Simulation summary

r²SCAN gives tetragonal YScSi (No. 139) a unit cell volume (Z = 4) of 274.8 Å³.